{"compound": "strontium thiocyanate (Sr(SCN)2)", "space_group": "C2/c", "method": "r²SCAN+rVV10", "density [g/cm³]": 2.60, "energy above competing phases [meV/atom]": 143, "cohesive energy [eV/atom]": 5.31}
{"compound": "germanium (Ge)", "system": "In_Ge–S_Ge", "method": "DFT-HSE06", "net spin moment (charge +1) [μB]": 0, "net spin moment (charge 0) [μB]": 1}
{"compound": "β-gallium oxide", "space_group": "C2/m", "system": "Ca_Ga–N_O", "method": "PBE0", "remark": "Ca_Ga–N_O(+1) has rearranged away from the named sites; the host may rearrange around Ca_Ga–N_O(+1)", "transition level above valence band (+3/+1) [eV]": 1.56, "transition level above valence band (+1/-1) [eV]": 2.62}
{"compound": "SrLa2SnO", "space_group": "P4/mmm", "method": "r²SCAN+rVV10", "states at the Fermi level [per eV per atom]": 0.67}
{"compound": "BaMg2IrAl intermetallic", "space_group": "P4/mmm", "method": "DFT-r2SCAN", "log moment slope with log volume": 0.99, "hydrostatic bulk modulus [GPa]": 59.9}
{"compound": "Mg3Rh3Sn intermetallic", "space_group": "R-3m", "method": "DFT-r2SCAN", "states at the Fermi level [per eV per atom]": 0.15}
{"compound": "AuGeAs", "space_group": "C2", "system": "at a temperature of 300 K", "method": "DFT-r2SCAN", "median speed (heat carriers along the worst direction) [km/s]": 1.2, "median lifetime (heat carriers along the worst direction) [ps]": 120}
{"compound": "SmDyNBrCl2", "space_group": "C2/m", "method": "r²SCAN+rVV10", "electrons per atom (filled shells, Sm 5d)": 1.6, "band centre from the valence band top (filled shells, Sm 5d) [eV]": -2.57, "electrons per atom (filled shells, Dy 5d)": 1.6, "band centre from the valence band top (filled shells, Dy 5d) [eV]": -2.87, "electrons per atom (filled shells, N 2p)": 4.1, "band centre from the valence band top (filled shells, N 2p) [eV]": -1.09}
{"compound": "C4H20Cl4CoN2O4", "space_group": "P-1", "method": "r²SCAN+U+rVV10", "effective density of valence states at 300 K [per cm³]": 5.3e+20, "distance to the next valence band of its spin [eV]": 0.00, "distance to the valence top of the other spin [eV]": 0.02}
{"compound": "LaPd3(111)/InSe(0001) (P-6m2)", "method": "r²SCAN+rVV10", "remark": "this method failed a lab check: work of separation", "work of separation [J/m²]": 1.13}
{"compound": "Rb3Bi2ScS6 (rubidium bismuth scandium sulfide)", "space_group": "C2/m", "method": "r²SCAN+rVV10", "electron density of states mass [m_e]": 0.97, "effective density of conduction states at 300 K [per cm³]": 2.4e+19, "distance to the next conduction band [eV]": 0.62, "hole mass [m_e]": 0.85, "hole density of states mass [m_e]": 4.1, "effective density of valence states at 300 K [per cm³]": 2.1e+20}
{"compound": "Hf3PdAl3Si2", "space_group": "P-62m", "method": "DFT-r2SCAN", "states at the Fermi level per eV per atom of its element (Hf 5d)": 1.23, "states at the Fermi level per eV per atom of its element (Pd 4d)": 0.20, "states at the Fermi level per eV per atom of its element (Al 3p)": 0.19, "states at the Fermi level per eV per atom of its element (Si 3p)": 0.17}
{"compound": "IrNiSi (iridium nickel silicide)", "space_group": "P4/nmm", "method": "optB88-vdW", "remark": "doubtful: it includes the strain energy of another functional's geometry", "energy of formation [eV/atom]": -0.4}
{"compound": "C12H15Cl3", "space_group": "P-1", "method": "r²SCAN+rVV10", "energy above hull [meV/atom]": 95, "cohesive energy [eV/atom]": 4.54, "density [g/cm³]": 1.53}
{"compound": "Zr3In7 intermetallic", "space_group": "C2/m", "method": "DFT-r2SCAN", "colour CIELAB (L*)": 79, "colour CIELAB (a*)": 0.00, "colour CIELAB (b*)": 1, "colour CIELAB (C*)": 1}
{"compound": "NaYRuH6 (sodium yttrium ruthenium hydride)", "space_group": "F-43m", "system": "point defect Ru_i, growth conditions most conducive to defect formation", "method": "r²SCAN with HSE06 band edges", "remark": "further charges may be stable", "formation energy with Fermi level in mid gap [eV]": 0.46}
{"compound": "AgPbSbS3", "space_group": "P2_1/c", "method": "DFT-r2SCAN", "nearest neighbours (Sb–S) [Å]": 2.46, "nearest neighbours (Ag–S) [Å]": 2.59, "nearest neighbours (Pb–S) [Å]": 2.87}
{"compound": "Rb2PdF6 (rubidium palladium fluoride)", "space_group": "P-3m1", "method": "SevenNet-l3i5 (machine-learned potential)", "lowest optical phonon at the zone centre (negative if imaginary) [cm⁻¹]": 48.21}
{"compound": "Mo0.641W0.359S2", "space_group": "R3m", "system": "disordered solid solution", "method": "r²SCAN+rVV10", "volume [Å³/atom]": 18}
{"compound": "YPtIn", "space_group": "P-62m", "method": "DFT-r2SCAN", "nearest neighbours (Pt–In) [Å]": 2.77, "nearest neighbours (Y–Pt) [Å]": 3.02}
{"compound": "WPd14Cu intermetallic", "space_group": "P4/mmm", "method": "DFT-r2SCAN", "colour CIELAB (L*)": 87, "colour CIELAB (a*)": 0.00, "colour CIELAB (b*)": 4, "colour CIELAB (C*)": 4}
{"compound": "PrPdIn intermetallic", "space_group": "P-62m", "method": "DFT-r2SCAN", "volume [Å³/atom]": 24}
{"compound": "Ag2InAlO4", "space_group": "C2/m", "method": "DFT-r2SCAN", "net moment [μB/atom]": 0.0}
{"compound": "Ag2Se", "space_group": "Pnma", "method": "r²SCAN+SOC", "remark": "The undoped crystal's own electrons and holes change the coefficient by 10 μV/K or more up to 10¹⁹ per cm³ at 300 K, up to 10²⁰ at 600 K and up to 10²⁰ at 900 K, and the second set's often at heavier doping and lower temperature too. Those values hang on the gap, and on giving electrons and holes the same relaxation time. r2SCAN usually makes a gap too narrow. HSE06 gives these bands a gap of 0.28 eV", "undoped conductivity over relaxation time (300 K) [×10¹⁸ per Ω m s]": 1.0, "undoped conductivity over relaxation time (600 K) [×10¹⁸ per Ω m s]": 4.6, "undoped conductivity over relaxation time (900 K) [×10¹⁸ per Ω m s]": 9.2}